Simulation summary

| crystal | symmetry | theory | result |
|---|---|---|---|
| NpCr2Ge2 | I4/mmm | rMS-RPBEl | conventional cell volume 175.7 Å³; number of formula units Z 2 |
| URuH5 | Immm | r²SCAN | unit cell volume 121.8 Å³; number of formula units Z 2; volume per atom 8.700 Å³ |